Computed values

PBEsol gives HfNiP [P$\bar{6}$m2] a volume of the unit cell of 42.30 Å³, a number of formula units Z of 1 and a volume per atom of 14.10 Å³. r²SCAN gives BaO$_6$SbTa [P312] a conventional cell volume (Z = 1) of 142.4 Å³. rev-vdW-DF2 gives ClIn$_2$Sb [P$\bar{6}$m2] a volume of the unit cell (8 atoms) of 312.5 Å³ and a volume per atom of 39.06 Å³. PET-OMAD-S (machine-learned potential) predicts that Ag$_2$La [I4/mmm] has a unit-cell volume of 138.1 Å³, a number of atoms in the cell of 6 and a volume per atom of 23.01 Å³. rev-vdW-DF2 gives Nb$_7$S$_{12}$ [C2/m] a conventional cell volume (Z = 2) of 706.2 Å³ and a volume per atom of 18.58 Å³. PBE gives Br$_3$RhTe$_6$ [R$\bar{3}$c] a unit cell volume (hexagonal axes) of 2111 Å³ and a number of atoms in the cell of 60. r²SCAN gives O$_2$Si [P6$_2$22] a cell volume (9 atoms) of 122.8 Å³ and a volume per atom of 13.65 Å³. r²SCAN gives KLiS [P$\bar{6}$m2] a volume of the conventional unit cell (3 atoms) of 68.74 Å³. PBEsol predicts that ordered SnS$_{0.2}$Se$_{0.8}$ [I4/mmm] has a volume of the unit cell of 514.8 Å³ and a number of atoms in the cell of 20. PBEsol gives Al$_2$WZr$_2$ [P4/mbm] a unit cell volume of 181.4 Å³ and a number of atoms in the cell of 10. PBEsol predicts that β-Nb2C [P-31m] has a unit-cell volume (Z = 3) of 123.7 Å³. LDA gives GaNbPt$_6$ [P4/mmm] a cell volume (8 atoms) of 118.1 Å³ and a volume per atom of 14.76 Å³. PBEsol gives MoNbRu$_6$ [P$\bar{6}$m2] a conventional cell volume (8 atoms) of 112.2 Å³. r²SCAN predicts that As$_2$Se$_4$Sr [P1] has a unit cell volume of 208.3 Å³, a number of atoms in the cell of 7 and a volume per atom of 29.76 Å³. r²SCAN predicts that Al$_3$InP$_4$ [I$\bar{4}$2m] has a volume of the conventional unit cell of 347.1 Å³ and a number of formula units Z of 2. r²SCAN gives Li$_2$Mg$_2$S$_3$ [P6$_3$/mmc] a unit cell volume (Z = 2) of 231.0 Å³. r2SCAN+rVV10 predicts that Se$_4$SiSn$_2$ [P2$_1$/m] has a conventional cell volume of 379.3 Å³ and a number of atoms in the cell of 14. r²SCAN predicts that HfPdSi [F-43m] has a unit cell volume (Z = 4) of 221.0 Å³. vdW-DF gives B5PBi2Sb2 [I-4m2] a unit cell volume (20 atoms) of 378.7 Å³ and a volume per atom of 18.94 Å³. SG4 predicts that AlBaBiO$_6$Pb [F$\bar{4}$3m] has a cell volume (40 atoms) of 520.4 Å³. PBEsol gives Ga$_2$S$_3$SeTl$_2$ [Pm] a volume of the conventional unit cell of 180.8 Å³, a number of formula units Z of 1 and a volume per atom of 22.60 Å³. MACE-MPA-0+D3(BJ) (machine-learned potential) gives AlAsBiIn [Pmm2] a unit cell volume (4 atoms) of 119.5 Å³. HSE06 gives BaPdZn$_3$ [Pm$\bar{3}$m] a cell volume (Z = 1) of 119.6 Å³ and a volume per atom of 23.92 Å³. LDA predicts that GaN$_3$Sc$_2$ [Pmmn] has a cell volume (Z = 2) of 123.6 Å³.